Formula & Space group & Case & Theory & Result & experimental value \\
\hline
tetragonal Al3Ag & No. 123 & - & r2SCAN+SOC & DOS near EF (about ±0.2 eV) 0.325 states/eV per atom & - \\
tetragonal MnGaGe & No. 129 & ε_biax = -0.5% in the (100) plane & LDA & DOS near EF (about ±0.2 eV) 0.485 states/eV per atom; spin polarization near the Fermi level 22.20 %; largest local spin magnetic moment μ_spin 2.453 Bohr magnetons & unstrained MnGaGe (Cu2Sb type, P4/nmm): ordered moment 1.66 μB (for Mn, M(I) site) \\
tetragonal Hf2Ge & No. 140 & P = 9 GPa & PBEsol & DOS near EF (about ±0.2 eV) 0.377 states/eV per atom; polarization-averaged intraband plasma energy 3.915 eV; in-plane Drude plasma frequency 3.059 eV; ħω_p,c 5.222 eV; direction-averaged resistivity scaling figure of merit (ρ0λ) 17.26 10⁻¹⁶ Ω m²; (ρλ)_ab 25.57 10⁻¹⁶ Ω m² & - \\
hcp Sc & No. 194 & P = 4.5 GPa & PBE & DOS near EF (about ±0.2 eV) 1.879 states/eV per atom; average electron speed at the Fermi level 2.422 10⁵ m/s; polarization-averaged intraband plasma energy 4.064 eV; in-plane Drude plasma frequency 3.308 eV; ħω_p,c 5.259 eV; direction-averaged resistivity scaling figure of merit (ρ0λ) 8.458 10⁻¹⁶ Ω m² & - \\